Formula, Space group, Functional, Remark, Result
Sr₂Mg₄Pt₃, "P6̄2m, no. 189", r2SCAN, -, energy above the hull (EAH) 5 meV per atom; E_coh per atom 3.83 eV atom⁻¹; N(EF) 0.32 per eV per atom; bare electronic specific heat coefficient γ 6.66 mJ/(mol K²); crystallographic density Dx 7.04 g/cc; formation energy with SOC -0.740 eV atom⁻¹
a-Ca₂₂W₇₈, -, r2SCAN, a learned potential made the glass; the alloy has partly unmixed, vibrational contribution to the entropy at 300 K 4.69 k_B per atom; zero-point vibrational energy 24.9 meV per atom
NiRhPdGa, "F4̄3m, no. 216", r2SCAN, -, energy above the hull (EAH) 69 meV per atom; E_coh per atom 4.64 eV atom⁻¹; N(EF) 0.97 per eV per atom; bare electronic specific heat coefficient γ 9.12 mJ/(mol K²); crystallographic density Dx 10.61 g/cc
AlSe (aluminum monoselenide), "P6₃mc, no. 186", r2SCAN+rVV10, -, entropy of lattice vibrations at 50 K 7.6 J/(mol K); entropy of lattice vibrations at 100 K 21.0 J/(mol K); entropy of lattice vibrations at 200 K 43.8 J/(mol K); entropy of lattice vibrations at 298 K 60.6 J/(mol K); entropy of lattice vibrations at 600 K 93.4 J/(mol K); entropy of lattice vibrations at 1000 K 118.4 J/(mol K)
a-Mo₅₂Ta₂₆Ti₂₂, -, r2SCAN, a learned potential made the glass; some cells are partly ordered, N(EF) 0.89 per eV per atom; γ_bare 2.5 ×10⁻⁴ k_B/K per atom
ZrVAs, Fmmm, PBEsol+DMFT, -, electronic specific heat coefficient Cel/T 5.949 mJ/(mol K²)
CaRhAs, "I4/mmm, no. 139", r2SCAN, -, energy above the hull (EAH) 23 meV per atom; E_coh per atom 4.45 eV atom⁻¹; N(EF) 0.56 per eV per atom; bare electronic specific heat coefficient γ 3.93 mJ/(mol K²); crystallographic density Dx 6.16 g/cc
Ca2FeRu3Si2P2, Ima2, PBEsol+DMFT, -, electronic specific heat coefficient Cel/T 16.83 mJ/(mol K²)